compound; symmetry; case; functional; remark; result
monoclinic CuNbO₃; P2₁/c, monoclinic; W substituting for Nb; r²SCAN with HSE06 band edges; further charges may be stable; "unpaired electrons (charge +1) 0.00; unpaired electrons (charge 0) 1"
orthorhombic RbCu₂VS₄; Ama2, orthorhombic; H interstitial; r²SCAN with HSE06 band edges; -; "unpaired electrons (charge +1) 0.00; unpaired electrons (charge 0) 1"
C15H12Br2N2O3; Cc; Cl on O's site, site 4a at 0.22 0.09 0.71; r²SCAN+rVV10 with HSE06 band edges; -; "unpaired electrons (charge +1) 0.00; unpaired electrons (charge 0) 1; unpaired electrons (charge -1) 0.00"
rhombohedral BaMg₃(CO₃)₄; R32, rhombohedral; Li substituting for Mg; r²SCAN with HSE06 band edges; further charges may be stable; "unpaired electrons (charge 0) 1; unpaired electrons (charge -1) 0.00"
orthorhombic BaB₂Se₄; Cccm, orthorhombic; Se interstitial; r²SCAN+rVV10 with HSE06 band edges; -; "unpaired electrons (charge +2) 0.00; unpaired electrons (charge 0) 0.00; unpaired electrons (charge -1) 1"
AuAsS; Pca21; P on S's site; r²SCAN+rVV10 with HSE06 band edges; -; "unpaired electrons (charge 0) 1; unpaired electrons (charge -1) 0.00"
orthorhombic ordered W₀.₅Mo₀.₅O₃; Amm2, orthorhombic; W interstitial; r²SCAN with HSE06 band edges; further charges may be stable; "unpaired electrons (charge +6) 0.00; unpaired electrons (charge +5) 1"
Rb2Pd3Se4; Fddd; Br on Se's site; r²SCAN+rVV10 with HSE06 band edges; further charges may be stable; "unpaired electrons (charge +1) 0.00; unpaired electrons (charge 0) 1"